Formula	Symmetry	Functional	CIELAB lightness L*	Colour parameter a*	b*	Chroma C*
Au10Ga2Sr	Fmmm	r²SCAN	89	-2	9	9
As3GeP2Sc6	C2/m	r²SCAN	69	-1	0.00	1
Nb2RuV	P4/mmm	r²SCAN	79	3	0.00	3
Al3Co2Si	Fd-3m	r²SCAN	75	0.00	7	7
La2Pd3P4	P-4m2	r²SCAN	69	-1	-3	4
CaIrPdSn2	P4/nmm	r²SCAN	80	2	14	14
Al3Hf3Ni2Rh	P-62m	r²SCAN	80	-1	2	2
AlAu8Mg2	Immm	r²SCAN	88	2	3	4